Calculated properties

HSE06 predicts that RbSrF3 in P4/mbm has a calculated minimum direct energy gap of 8.12 eV and a calculated band gap including spin-orbit coupling of 8.09 eV.

r2SCAN gives chalcopyrite TlCuS2 a N(EF) with SOC of 0.006 per eV per atom.

r2SCAN gives rhombohedral perovskite LaAlO3 a phonon cutoff frequency of 767 cm⁻¹, a mean vibrational frequency of 374 cm⁻¹, a θD (from mean phonon frequency) of 718 K, a largest phonon band gap of 11 cm⁻¹, an energy of zero-point lattice vibrations of 69.6 meV per atom and a specific heat at constant volume at 298 K of 0.436 J g⁻¹ K⁻¹.

HSE06 predicts that In2AlP2As in Cm has a calculated band gap of 1.7 eV.

r2SCAN predicts that MnB4 in Pnnm (at T = 600 K) has a frequency ω at which the normalized cumulative κL reaches 50% of 178 cm⁻¹ and a frequency ω at which the normalized cumulative κL reaches 90% of 408 cm⁻¹.

r²SCAN+rVV10 predicts that CrGeTe3 in Cmc21 has a N(EF) with SOC of 0.36 per eV per atom.

r2SCAN predicts that the ZnO(0001)–Ca5Sb3 interface has a specific interface energy γi of -1.84 J/m².

r2SCAN predicts that Y2FeGa3 in P6_3/mmc has a magnitude of e²qQ/h at the Ga site of 32.9 MHz and a highest Ga NQR frequency of 17.2 MHz.

r2SCAN predicts that Y3ScZn8 in R3m has a formation enthalpy of -0.4 eV per atom.

r2SCAN predicts that Ru2CoNiAl4 in P4mm has a density of states within about 0.2 eV of the Fermi energy of 0.477 states/eV per atom, an arithmetic mean of the Voigt and Reuss shear moduli of 119.0 GPa, an E_Hill of 298.0 GPa, an elastic stiffness constant C11 of 324.3 GPa, an elastic stiffness constant C12 of 136.1 GPa and an elastic stiffness constant C13 of 132.9 GPa.

r2SCAN gives BaRuAl4 in Pmma an ωp of 3.65 eV, a Fermi-surface rms average of vF of 4.62 ×10⁵ m/s, a resistivity–mean free path product (ρλ) of 18.6 ×10⁻¹⁶ Ω m², a ħω_p,min of 2.15 eV, a largest intraband plasma frequency of 4.41 eV and a ρ0λ along the best axis of 13.3 ×10⁻¹⁶ Ω m².

r2SCAN predicts that delafossite LaCuO2 in R-3m has a self-trapped electron level depth of 2.02 eV, an EST (electron) of 0.28 eV and a Cu-centered electron polaron level depth of 2.02 eV.

Boltzmann equation in r²SCAN gives TlAlSiO4 in R3c (temperature: 300) an isotropic average of the lattice thermal conductivity tensor at 300 K (Boltzmann transport, r2SCAN meta-GGA) of 1.69 W m-1 K-1, a lattice contribution to the thermal conductivity along the least conducting axis at 300 K, calculated by solving the BTE with the r²SCAN functional of 1.58 W m-1 K-1, an anisotropy factor κ_lat(max)/κ_lat(min) at T = 300 K from the BTE with the r2SCAN meta-GGA of 1.20, a mean relative phonon linewidth at 300 K (r2SCAN) of 3.2 % and an off-diagonal fraction κOD/κL at 300 K (BTE, r2SCAN) of 27.53 %.

HSE06 predicts that Rb3WO3F3 in R3 has a calculated minimum direct energy gap of 6.16 eV, a calculated band gap including spin-orbit coupling of 6.09 eV and a calculated minimum direct band gap with spin-orbit coupling of 6.09 eV.

r²SCAN shifted to the HSE06 gap gives α-Be3N2 a refractive index n (λ → ∞) of 2.04, a high-frequency dielectric constant of 4.15, an optical constant n at 589 nm of 2.06, an Abbe number of 59, an E_onset (direct absorption, α = 1/μm) of 6.27 eV and a calculated energy difference ΔE (absorption onset minus band gap) of 1.70 eV.

r2SCAN gives Ta4Nb3W in Pmna an absorption cross section per unit volume of a small sphere in water from 400 to 700 nm of 14 μm²/μm³ and an absorption cross section per unit volume of a small sphere in water from 700 to 1350 nm of 5.2 μm²/μm³.

r2SCAN predicts that YCu5O4 in P-3m1 has a formation enthalpy of -1.0 eV per atom.

r2SCAN gives K2BiHgO4 in C2 a distance between the nearest bismuth and oxygen atoms of 2.11 Å, a distance between the nearest mercury and oxygen atoms of 2.14 Å and a distance between the nearest potassium and oxygen atoms of 2.71 Å.

r2SCAN predicts that ScInSe2 in P6_3/mmc has a calculated density of 5.195 g/cm³, an avg. NN distance rNN of 2.851 Å, an a of 3.905 Å, a unit-cell parameter c of 15.38 Å and a mean bond length between the Se site and its 3 nearest neighbours of 2.724 Å.

HSE12s gives CsAlTe2 in C2/c a hole conductivity effective mass (directional harmonic mean) of 0.974 m0.

r²SCAN+U gives Fe3B7O13I in F-43c an electron DOS mass mde of 25 m0, an effective conduction band density of states (300 K) of 3.2e+21 per cm³, an energy of the next same-spin conduction band above the lowest conduction band of 0.00 eV, a hole DOS mass mdh of 26 m0, an effective density of states in the valence band at 300 K of 3.4e+21 per cm³ and an energy separation to the next valence band of the same spin of 0.00 eV.

r2SCAN predicts that YNi3Pt2 in P6/mmm has a volume dependence of the magnetic moment, ∂ln m/∂ln V of 1.26 and a bulk modulus of 174 GPa.

r2SCAN gives Ce3Pa2PuN6 in C2/m a magnetic moment per atom of 0.0 μB per atom.

r2SCAN predicts that ordered Mg0.25Cd0.75O in P-43m has a total (electronic + ionic) dielectric constant of 9.